First-principles data

| formula | symmetry | method | result |
|---|---|---|---|
| Sr2ScRuO6 | Fm-3m | r2SCAN | conventional cell volume (40 atoms) 509.6 Å³ |
| YRh$_{2}$B$_{2}$C | Fmmm, orthorhombic | PET-OMat-S (machine-learned potential) | cell volume 297.1 Å³; number of atoms in the cell 24 |
| sodium lithium lutetium sulfide (NaLi$_{2}$Lu$_{3}$S$_{6}$) | C2/m, monoclinic | PBEsol | cell volume V 470.1 Å³; number of atoms in the cell 24; volume per atom 19.59 Å³ |
| C54 TiSi$_{2}$ | Fddd, orthorhombic | LDA | unit cell volume (24 atoms) 324.0 Å³ |
| Cs2NiO2 | I4/mmm | r2SCAN | volume of the conventional unit cell (10 atoms) 262.7 Å³ |
| yttrium indium copper oxide (YIn$_{3}$Cu$_{4}$O$_{8}$) | R-3m, rhombohedral | PBEsol | unit cell volume (hexagonal axes) 675.3 Å³; number of atoms in the cell 48 |
| Zn$_{3}$O$_{2}$Se | P6$_{1}$, hexagonal | r2SCAN+rVV10 | unit cell volume (36 atoms) 523.8 Å³ |
| uranium nickel antimonide (U$_{3}$Ni$_{3}$Sb$_{4}$) | I-43d, cubic | r2SCAN+rVV10 | conventional cell volume (40 atoms) 828.0 Å³ |
| MgHg$_{3}$S$_{2}$Te$_{2}$ | Cm, monoclinic | HSE06 | unit-cell volume 479.3 Å³; number of formula units Z 2 |
| antiperovskite Gd$_{3}$AlC | - | r2SCAN | unit-cell volume (5 atoms) 120.9 Å³ |
| Ba2YCu3O7 | Pmmm | LAK | unit cell volume (Z = 1) 179.7 Å³ |
| lead cadmium sulfide (PbCd$_{4}$S$_{5}$) | C2/m, monoclinic | MACE-MPA-0 (machine-learned potential) | cell volume (Z = 2) 439.7 Å³ |